Calculated properties

Nb2VAu2 in I4/mmm / DFT (r2SCAN) / distance to the convex hull: 30 meV per atom / cohesive energy of the solid: 5.02 eV/atom / DOS at E$_F$: 0.77 per eV per atom / unrenormalized Sommerfeld coefficient γ$_0$: 9.10 mJ/(mol K²) / ρ: 12.48 g/cc / DFT+SOC formation energy: -0.164 eV/atom
B$_6$C in R$\bar{3}$m / DFT (r2SCAN) / distance to the convex hull: 54 meV per atom / cohesive energy of the solid: 6.44 eV/atom / DOS at E$_F$: 0.08 per eV per atom / unrenormalized Sommerfeld coefficient γ$_0$: 1.40 mJ/(mol K²) / ρ: 2.36 g/cc
NiTe5 in Cmmm / r2SCAN+rVV10 / distance to the convex hull: 118 meV per atom / cohesive energy of the solid: 2.91 eV/atom / DOS at E$_F$: 0.38 per eV per atom / unrenormalized Sommerfeld coefficient γ$_0$: 5.34 mJ/(mol K²) / ρ: 6.57 g/cc / DFT+SOC formation energy: 0.000 eV/atom
Am$_2$Ra$_3$O$_7$ in I4/mmm / DFT (r2SCAN) / distance to the convex hull: 4 meV per atom / cohesive energy of the solid: 5.35 eV/atom / DOS at E$_F$: 0.16 per eV per atom / unrenormalized Sommerfeld coefficient γ$_0$: 4.6 mJ/(mol K²) / ρ: 9.51 g/cc / DFT+SOC formation energy: -3.012 eV/atom